DFT results

NbNiSi (Pnma, no. 62); r2SCAN; shear modulus μ 104 GPa; Young's modulus of elasticity 270 GPa
Rb2SnTeO6 (P-31c); r2SCAN+rVV10; shear modulus μ 34 GPa; Young's modulus of elasticity 90 GPa
SrMg2Bi2 (P-3m1, no. 164); r2SCAN; shear modulus μ 26 GPa; Young's modulus of elasticity 62 GPa
rhombohedral CaUO4; r2SCAN+rVV10; shear modulus μ 70 GPa; Young's modulus of elasticity 184 GPa